r²SCAN run on CdHg₂S₃SeZn (Pm) finished: conventional cell volume = 199.1 Å³, number of atoms in the cell = 8
PET-OMAD-S (machine-learned potential) run on AsGa₄N₂Sb (Pmm2) finished: conventional cell volume = 142.6 Å³, number of formula units Z = 1, volume per atom = 17.82 Å³
r²SCAN run on Y2CuZn16 (R3m) finished: conventional cell volume (hexagonal axes, Z = 3) = 872.7 Å³
PBEsol run on BiPSSr₄ (I4mm) finished: conventional cell volume = 479.7 Å³, number of atoms in the cell = 14, volume per atom = 34.26 Å³
MACE-MPA-0 (machine-learned potential) run on PdCu2In (P4/mmm) finished: conventional cell volume = 60.23 Å³, number of atoms in the cell = 4
r²SCAN run on Bi (Im-3m) finished: conventional cell volume (2 atoms) = 62.53 Å³, volume per atom = 31.27 Å³
MACE-MPA-0 (machine-learned potential) run on AgLuSSe (R-3m) finished: conventional cell volume (hexagonal axes, Z = 6) = 548.2 Å³
r2SCAN+D4 run on (C₄H₄N₂)(Br₂) (C2/m) finished: conventional cell volume (24 atoms) = 328.1 Å³, volume per atom = 13.67 Å³
PBEsol run on Hf₂N₅NbTi₂ (R-3m) finished: conventional cell volume (hexagonal axes) = 312.6 Å³, number of formula units Z = 3
PBEsol run on AsIn₃NSb (Cm) finished: conventional cell volume (12 atoms) = 305.1 Å³, volume per atom = 25.42 Å³
r²SCAN run on Hg2Mo2TeO9 (P21/c) finished: conventional cell volume = 845.6 Å³, number of formula units Z = 4
r²SCAN run on Chevrel-phase AgMo₆Se₈ finished: conventional cell volume (hexagonal axes, 45 atoms) = 945.0 Å³, volume per atom = 21.00 Å³
PET-OMat-S (machine-learned potential) run on Al₄N₆ScY (Cm) finished: conventional cell volume (24 atoms) = 292.8 Å³, volume per atom = 12.20 Å³
LDA run on chalcopyrite CuGaS₂ (I-42d) finished: conventional cell volume = 287.3 Å³, number of formula units Z = 4
r2SCAN+rVV10+SOC run on Au₂Pt (P-3m1) finished: conventional cell volume (3 atoms) = 48.99 Å³
r²SCAN run on AuCd₂K (R3m) finished: conventional cell volume (hexagonal axes, 12 atoms) = 368.3 Å³, volume per atom = 30.69 Å³